Calculated properties

According to DFT (PBE), Cu5MgS6 [Cm] has a unit cell volume of 446.0 Å³ and a number of formula units Z of 2.
At the MACE-MPA-0 (machine-learned potential) level, Mg2PbSe2Te [Immm] shows a unit cell volume (Z = 2) of 314.4 Å³ and a volume per atom of 26.20 Å³.
At the DFT (PBE) level, orthorhombic CW2 shows a volume of the conventional unit cell (Z = 4) of 151.3 Å³.
At the DFT (PBE) level, Ba2Bi2Cd [Ibam] shows a unit-cell volume (Z = 4) of 814.8 Å³ and a volume per atom of 40.74 Å³.
According to MACE-MPA-0 (machine-learned potential), K2S4SrZn2 [C2/m] has a unit-cell volume of 473.9 Å³ and a number of atoms in the cell of 18.
At the LAK level, rock salt HfN [Fm-3m] shows a cell volume of 94.11 Å³ and a number of atoms in the cell of 8.
According to r2SCAN+rVV10, O5SiW [C2/c] has a conventional cell volume of 342.4 Å³ and a number of atoms in the cell of 28.
At the DFT-LDA level, ordered In0.5Al0.25Ga0.25Se0.5Te0.5 [Pm] shows a cell volume V (8 atoms) of 230.7 Å³.
According to PET-OMat-S (machine-learned potential), AlGa2InP4 [I-4] has a cell volume of 354.0 Å³ and a number of formula units Z of 2.
At the r2SCAN+SOC level, ordered Zr2CuAuAl0.5Ga1.5 [Cmm2] shows a cell volume V of 459.1 Å³, a number of atoms in the cell of 24 and a volume per atom of 19.13 Å³.
According to MACE-MPA-0 (machine-learned potential), CoCrNi2 [P4/mmm] has a unit-cell volume (Z = 1) of 44.80 Å³.
At the MACE-MPA-0 (machine-learned potential) level, AlGa3N4 [Cm] shows a unit cell volume of 194.8 Å³ and a number of formula units Z of 2.